Calculated properties

AlS [P6₃/mmc], at 3 GPa by rVV10 => lowest optical phonon frequency at Γ (imaginary shown as negative) 42.29 cm^-1
K₃H₂F [Immm] by SG4 => lowest optical phonon frequency at Γ (imaginary shown as negative) 89.46 cm^-1, mean electronic dielectric constant ε_∞ 2.516, zero-frequency electronic refractive index (directional average) 1.586